First-principles data

| Crystal | Symmetry | Functional | Remark | Result |
|---|---|---|---|---|
| BiLi3O4 | P2/c | PET-OMAD-S (machine-learned potential) | - | cell volume V (Z = 2) 163.5 Å³ |
| InTlSe2 | R-3m | r2SCAN+rVV10 | - | cell volume (hexagonal axes) 321.0 Å³; number of atoms in the cell 12 |
| K2SnAs2O8 | P-3 | r2SCAN | - | unit-cell volume 213.5 Å³; number of atoms in the cell 13; volume per atom 16.42 Å³ |
| Pt3GeS4 | Pmm2 | SevenNet-l3i5 (machine-learned potential) | doubtful: it relaxed to a cell whose proportions differ from the given one's by over 8% | unit cell volume 155.4 Å³; number of formula units Z 1 |
| C2HgN2Te2 | C2/m | r2SCAN+D3(BJ) | - | conventional cell volume 351.4 Å³; number of atoms in the cell 14 |
| MgSrBaS2I2 | I4mm | PET-OMat-S (machine-learned potential) | - | unit cell volume (14 atoms) 439.8 Å³ |
| Al6AuRu5 | Immm | r2SCAN | - | conventional cell volume 325.0 Å³; number of formula units Z 2; volume per atom 13.54 Å³ |
| TiZrHf2N4 | P-6m2 | HSE06 | - | unit cell volume 88.97 Å³; number of atoms in the cell 8 |
| SrV10O15 | Cmce | r2SCAN | doubtful | unit cell volume 1065 Å³; number of formula units Z 4 |
| Sc6SiSe2S3 | C2/m | r2SCAN | - | unit cell volume (24 atoms) 457.9 Å³ |
| Bi2Sb2S3 | R-3m | HSE06+D3 | - | cell volume (hexagonal axes, Z = 3) 543.1 Å³ |
| LiSe8 | C2/m | BEEF-vdW | - | unit cell volume 498.2 Å³; number of formula units Z 2; volume per atom 27.68 Å³ |